crystal & symmetry & case & functional & remark & result \\
\hline
tetragonal Sc$_5$Ni$_4$Ru & P4/mmm, #123 & - & DFT (r2SCAN) & - & scandium 3d occupation number per atom 1.9; DOS-weighted average of E − E$_F$ over occupied Sc 3d states -2.18 eV; nickel 3d occupation number per atom 8.9; DOS-weighted average of E − E$_F$ over occupied Ni 3d states -2.06 eV; ruthenium 4d occupation number per atom 7.6; DOS-weighted average of E − E$_F$ over occupied Ru 4d states -2.09 eV \\
Pb5CdSeTe5 & P3m1 & on the lattice of Pb5ZnSeTe5 & TASK & - & hole conductivity effective mass (directional harmonic mean) 0.288 m₀ \\
monoclinic YSc$_5$N$_6$ & C2/m, #12 & - & r2SCAN+SOC & The undoped crystal's own electrons and holes change the coefficient by 10 μV/K or more up to 10¹⁹ per cm³ at 600 K and up to 10²⁰ at 900 K, and the second set's often at heavier doping and lower temperature too. Those values, of which some even have their sign reversed, hang on the gap, and on giving electrons and holes the same relaxation time. r2SCAN usually makes a gap too narrow. HSE06 gives these bands a gap of 0.94 eV & intrinsic S(300 K) along the σ$_{max}$ axis -293 uV/K; intrinsic S(600 K) along the σ$_{max}$ axis -150 uV/K; intrinsic S(900 K) along the σ$_{max}$ axis -107 uV/K; zero-doping Seebeck coefficient at room temperature in the second most conductive principal direction -287 uV/K; zero-doping Seebeck coefficient at 600 K in the second most conductive principal direction -146 uV/K; zero-doping Seebeck coefficient at 900 K in the second most conductive principal direction -102 uV/K \\
orthorhombic ordered SnSe$_{0.5}$S$_{0.5}$ & Pmn2$_1$, #31 & temperature: 600, bands: hse06, carriers: holes, doping: 19 & r2SCAN's bands fitted to HSE06's (with spin-orbit coupling) & - & input bandgap (HSE06+SOC) 1.01 eV \\
zinc-blende SiGe & F-43m & B on Ge's site next to a vacancy of Si, an ordered alloy & DFT (r2SCAN) & - & (0/1+) level relative to the valence band maximum -0.02 eV; (1-/0) level relative to the valence band maximum 0.25 eV; (2-/1-) level relative to the valence band maximum 0.66 eV \\
monoclinic NiB$_{36}$N$_{36}$ & C2/m, #12 & - & r2SCAN+rVV10 & - & magnetic moment 0.0 μ_B/atom \\
Ag2TeS3 & Cmc21 & (010) surface, ending in Ag2S2 over S & r2SCAN+rVV10 & - & displacement of surface silver atoms away from the middle of the slab -0.97 Å; displacement of surface sulfur atoms away from the middle of the slab 0.01 Å \\
tetragonal Fe$_8$Co & I4/mmm, #139 & - & DFT (r2SCAN) & - & root-mean-square displacement of Fe along one axis at 298 K 0.067 Å; root-mean-square displacement of Co along one axis at 298 K 0.064 Å \\
trigonal Mg$_4$(CN$_2$)$_3$Cl$_2$ & P$\bar{3}$m1, #164 & - & r2SCAN+rVV10 & - & sliding energy barrier 0.84 meV Å⁻² \\
Cu3AsSeS3 & Ama2 & - & hybrid DFT (HSE06) & doubtful & calculated band-gap energy 0.4 eV \\
monoclinic ordered Ca$_2$In$_{0.5}$Al$_{0.5}$ & C2/c, #15 & - & DFT (r2SCAN) & - & cell volume per atom 32 Å3/atom \\
orthorhombic LaSnSb$_3$ & Pbcm, #57 & - & r2SCAN+rVV10 & - & formation energy per atom -0.5 eV per atom \\
Fe5Co6Zn & Immm & - & DFT (r2SCAN) & - & density of states at the Fermi level 0.15 per eV per atom \\
ZnTiO3 & Pnma & - & DFT-PBEsol & - & lowest optical phonon frequency at Γ (imaginary shown as negative) -93.96 cm⁻¹; orientationally averaged electronic relative permittivity ε$_r$,∞ 7.297; direction-averaged n(0) 2.701 \\
HP2-silicon(IV) sulfide & - & $\mathrm{Au_{Si}}$ (site 3 of 3), 1/12 substitution & hybrid DFT (HSE06) & - & calculated widest DOS gap near the Fermi level E$_F$ 2.647 eV; calculated HOMO-LUMO gap 0.804 eV; net spin magnetic moment per cell 1 μ_B; largest atomic spin magnetic moment 0.243 μ_B \\
monoclinic ordered Mg$_{0.5}$Cd$_{0.25}$Zn$_{0.25}$O & Cm, #8 & biaxial ε$_∥$ = +0.5%, (001) plane & DFT-PBEsol & without LO-TO splitting & top zone-centre optical mode 552 cm⁻¹ \\